Zn3MoN4 in Pmn2_1 by Boltzmann equation in r2SCAN => ratio of coherence conductivity κc to total lattice thermal conductivity κL at 300 K (BTE with the r2SCAN functional) 0.84 %, κL,max/κL,min at 300 K (r2SCAN, BTE) 1.22, worst-direction phonon thermal conductivity kph at 300 K (Boltzmann transport, r2SCAN) 28.91 W/m-K, average phonon linewidth-to-frequency ratio at 300 K from the Boltzmann transport equation with r2SCAN 1.08 %, avg. lattice thermal conductivity (LTC) at 300 K with the r2SCAN meta-GGA 31.4 W/m-K
Si(001) with a Li overlayer by r2SCAN with HSE06 band edges => electron barrier height -0.01 eV, hole barrier height 1.12 eV
Ba2ZrTiO6 in Fm-3m, La substitutional on Zr, 1-in-4 replacement by N12 (remark: doubtful) => net spin magnetization integrated over the cell 0.999 μ_B
Fe3Co4Ga in P4/mmm by r²SCAN => N(EF) 0.17 per eV per atom
CaCoIrGe2 in I-4m2 by r²SCAN => Co 3d orbital occupancy per atom 8.0, cobalt 3d band centre (filled states only, Fermi level at zero) -1.63 eV, Ir 5d orbital occupancy per atom 8.2, iridium 5d band centre (filled states only, Fermi level at zero) -3.36 eV, Ge 4s orbital occupancy per atom 1.5, germanium 4s band centre (filled states only, Fermi level at zero) -9.44 eV
Pa2AuAl3 in P63/mmc by r²SCAN => incompressibility 113 GPa
Ag(O2)F in C2221 by r²SCAN => spontaneous polarization Ps 0.0 μC/cm²
LuMnO3 in P63cm by PBE+D3 => ΔEf -2.69 eV per atom
AgMg2InSe4 in I-42m by r2SCAN and r2SCAN+rVV10 (remark: signs depend on the cell's orientation) => Pockels coefficient r63 2.36 pm/V, Pockels coefficient r41 1.94 pm/V
Zr2O in P4_2/mnm by r²SCAN => unscreened plasma frequency 3.95 eV, rms electron group velocity at EF 4.61 ×10⁵ m/s, ρλ 14.9 ×10⁻¹⁶ Ω m², minimum plasma frequency 3.94 eV, max. plasma freq. 3.98 eV, ρ0λ along the best axis 14.4 ×10⁻¹⁶ Ω m²
ZrPtZn11 in C2/m by r²SCAN => Zr 4d orbital occupancy per atom 3.8, zirconium 4d band centre (filled states only, Fermi level at zero) -1.81 eV, Pt 5d orbital occupancy per atom 9.3, platinum 5d band centre (filled states only, Fermi level at zero) -3.85 eV, Zn 3d orbital occupancy per atom 10, zinc 3d band centre (filled states only, Fermi level at zero) -7.74 eV
CrPd6Sb in P4/mmm by r²SCAN => abs(CQ) for Sb 4.81 MHz, highest Sb NQR frequency 1.44 MHz
Ca2Bi2Se5 in P-3m1 by r2SCAN+rVV10 => vibrational Helmholtz free energy at 50 K 22 meV/atom, vibrational Helmholtz free energy at 100 K 17 meV/atom, vibrational Helmholtz free energy at 200 K -9 meV/atom, vibrational Helmholtz free energy at 298 K -45 meV/atom, vibrational Helmholtz free energy at 600 K -202 meV/atom, vibrational Helmholtz free energy at 1000 K -469 meV/atom
LaPd2Zn2 in I4/mmm by HSE => lowest optical phonon frequency at Γ (imaginary shown as negative) 78.29 cm⁻¹
Pt3In4 in R-3m by HISS => near-Fermi-level density of states (DOS, window half-width ≈ 0.2 eV) 0.300 states/eV per atom
InSn2GeTe4 in P2/m by r2SCAN+rVV10 => tellurium 5p band centre (filled states only, Fermi level at zero) -3.18 eV
SrZrO3(110) (Pm-3m) deposited on CuGaSe2(101) (I-42d) by r2SCAN+rVV10 => work of separation W_sep 0.619 J/m^2, minimum distance across the interface d_min 1.84 Å, dipole-induced potential shift at the interface -0.697 eV
Hf16.67Si16.67O66.67 glass (at.%), holes trapped by the film itself, arithmetic mean over sites by HSE (remark: this method missed its lab check; a learned potential made the glass; only 1 of 6 sites gave a value) => ε_vert(+1→+2) − E_VBM -0.91 eV, vertical transition level (+1 → +2), depth below the conduction band minimum 6.76 eV
NaLi5Sn4 in R3m by r²SCAN => shear modulus 8.9 GPa, E-modulus 24.3 GPa, ν 0.36, mass per unit volume 3.97 g/cm3, incompressibility K 28.0 GPa, elastic anisotropy index Aᵁ 12
Ba2Zn2In in C2/c by GGA-PBEsol (remark: without LO-TO splitting) => highest Γ-point phonon frequency 130 cm⁻¹
YBi(PO4)2 in I-4m2, F substitutional on O, 8i, frac. coords. 0.17 0 0.66, growth conditions minimizing the defect's E_form by r2SCAN with HSE06 band edges (remark: further charges may be stable) => energy of formation for net charge +1 with the electron chemical potential at the VBM -2.16 eV, energy of formation for net charge 0 with the electron chemical potential at the VBM 2.44 eV, energy of formation for net charge -1 with the electron chemical potential at the VBM 5.93 eV
2H-WS2, [0001], [1-100] shear strain component = +6.75% by rVV10 => lowest optical phonon frequency at Γ (imaginary shown as negative) 16.19 cm⁻¹
Au9CuAg2 in Cmmm by EAM (force field) => mean atomic volume 16.5 Å^3/atom
Mg4Pd3Ag in R-3m by r²SCAN => average Bader charge of Mg 1.58 e, average Bader charge of Pd -1.70 e, average Bader charge of Ag -1.22 e
Sc2V4Al3C3 in C2/c by r²SCAN => product of resistivity and electron mean free path along the least favourable axis 27.5 ×10⁻¹⁶ Ω m², current spin polarization 1 %
V2WMoTe8 in P3m1, Ta substitutional on Mo, 1-in-4 replacement by r²SCAN (remark: doubtful: the moment doesn't fit the electron count, so bands are partly filled on this k-mesh) => net spin magnetization integrated over the cell 8.112 μ_B, largest atomic spin magnetic moment 1.258 μ_B
In2Zr3TiS8 in R-3m, double counting: fixed, bands: pbesol, kelvin: 600 by PBEsol+DMFT at 600 K with a fixed double counting => proportion of states on the magnetic ions at the poorer edge of the DMFT band gap, defined as 0 if the gap is absent or set by a broad band 0.00 %
Pd2Au3Sn2 in C2/m by r²SCAN => bandwidth of hyperbolic dispersion 0.00 eV, average interband ε₂ between 800 and 2500 nm 41
K2SrP4O12 in I-4, O-site vacancy, 8g site at (0.19, 0.75, 0.34), under growth conditions most favorable to the defect by r2SCAN with HSE06 band edges (remark: further charges may be stable) => energy of formation for net charge +2 with the electron chemical potential at the VBM -3.88 eV, energy of formation for net charge +1 with the electron chemical potential at the VBM -1.17 eV, energy of formation for net charge 0 with the electron chemical potential at the VBM 1.11 eV
Ca2TaPt4Ga3 in P-4m2 by r²SCAN => unscreened Drude plasma frequency ħω_p 2.44 eV, lowest principal unscreened plasma frequency 1.28 eV, position of the lowest plasmon resonance 13.78 eV, −Re(ε)/Im(ε) at a wavelength of 633 nm 0.16, fraction of incident sunlight absorbed by an opaque specimen 43 %, T_vis of a 10 nm film 25 %
Pd4Ag3 in Immm by r²SCAN => net magnetic moment μ 0.00 μ_B/atom
RbSr2BiO5 in Immm by HSE => electron effective mass 0.53 m0